DFT results

calcium diazide (space group Fddd, #70) | r2SCAN+rVV10 | net moment per formula unit 0.00 μB
MoZn$_3$O$_5$ (space group P3, #143) | DFT (r2SCAN) | net magnetic moment per formula unit 0.00 μB
Y3In (space group P63/mmc) | DFT (r2SCAN) | net magnetic moment 1.81 μB/formula unit
VCr$_2$AlO$_6$ (space group R3, #146) | r2SCAN+rVV10 | net magnetic moment 2.0 μB/formula unit
Mo$_5$AlO$_9$ (space group P2/c, #13) | r2SCAN+U | magnetic moment 0.00 μB/formula unit
MnCu$_2$Te$_3$ (space group Imm2, #44) | DFT (r2SCAN) | total spin moment per formula unit 3.50 μB
PbTlRbO$_2$ (space group P2$_1$/c, #14) | DFT (r2SCAN) | total spin moment 0.00 μB per formula unit
Pt$_6$CrP (space group P4/mmm, #123) | DFT (r2SCAN) (remark: another spin order may be lower) | magnetic moment 4.42 μB/formula unit
ZrHfB$_4$ (space group P6/mmm, #191) | DFT (r2SCAN) | magnetic moment 0.00 μB/formula unit
Au$_4$Mn (space group C2/m, #12) | r2SCAN+SOC (remark: not the ground state) | total spin moment 0.00 μB per formula unit
Pa$_3$Ge (space group Pm-3m, #221) | DFT (r2SCAN) | net magnetic moment 0.00 μB per formula unit
rhombohedral MnNi6H3 (space group #146) | DFT (r2SCAN) | total magnetic moment per formula unit 6.13 μB